When V6CrAl [Amm2] is calculated with r²SCAN, the magnitude of CQ(Al) is 1.63 MHz and the frequency of the uppermost Al NQR line is 0.437 MHz.

When C6H11Cl5OZr [P-1] is calculated with r2SCAN+rVV10 shifted to the HSE06 gap, the static index of refraction (electronic only) is 1.73, the electronic contribution to the dielectric constant is 2.98, the n(589 nm) is 1.76, the optical birefringence (λ → ∞) is 0.078, the optical birefringence at 589 nm is 0.087 and the Abbe number Vd is 30.

When palladium(IV) oxide [P-3m1] is calculated with r2SCAN+rVV10, the elastic constant C11 is 348 GPa, the elastic constant C12 is 94.3 GPa, the elastic constant C13 is 37.3 GPa, the elastic constant C33 is 51.1 GPa, the elastic constant C44 is 24.1 GPa and the elastic constant C14 is -17.5 GPa.

We ran r2SCAN+rVV10 on InSbS [C2/m] and found that its volume is 29.5 Å^3/atom.